{"formula": "Ni3Pd", "sg": "No. 69", "xc": "r2SCAN+rVV10", "unit cell volume (Z = 4) [Å³]": 185.7, "volume per atom [Å³]": 11.61}
{"formula": "CN7Ti8", "sg": "No. 65", "xc": "PET-OMat-S (machine-learned potential)", "volume of the unit cell [Å³]": 310.2, "number of formula units Z": 2}
{"formula": "Al4As2PSb", "sg": "No. 25", "xc": "DFT-PBEsol", "unit-cell volume [Å³]": 189.9, "number of atoms in the cell": 8}
{"formula": "O4SnZr", "sg": "No. 5", "xc": "MACE-MPA-0+D3(BJ) (machine-learned potential)", "unit cell volume [Å³]": 554.9, "number of atoms in the cell": 24}
{"formula": "Ag3Al2Sc", "sg": "No. 194", "xc": "DFT-r2SCAN", "unit-cell volume [Å³]": 210.4, "number of formula units Z": 2}
{"formula": "Tl4PbTe3", "sg": "I4/mcm", "xc": "MS2", "volume of the conventional unit cell (32 atoms) [Å³]": 1003, "volume per atom [Å³]": 31.33}
{"formula": "KTlCr2Se4", "sg": "P2/m", "xc": "DFT-r2SCAN", "unit cell volume (Z = 1) [Å³]": 188.3, "volume per atom [Å³]": 23.54}
{"formula": "Co2Al5", "sg": "P63/mmc", "xc": "DFT-r2SCAN", "unit cell volume [Å³]": 376.3, "number of atoms in the cell": 28, "volume per atom [Å³]": 13.44}
{"formula": "Br4Cl3Rb3Sn2", "sg": "No. 44", "xc": "r2SCAN+rVV10", "unit cell volume [Å³]": 879.4, "number of atoms in the cell": 24}
{"formula": "RbZnUTe3", "sg": "Cmcm", "xc": "DFT-r2SCAN", "unit cell volume (Z = 4) [Å³]": 882.5}
{"formula": "Zr4PdLi", "sg": "P4/mmm", "xc": "DFT-PBEsol", "unit cell volume [Å³]": 119.3, "number of atoms in the cell": 6}
{"formula": "Ca6N", "sg": "No. 164", "xc": "BEEF-vdW", "cell volume [Å³]": 237.5, "number of atoms in the cell": 7}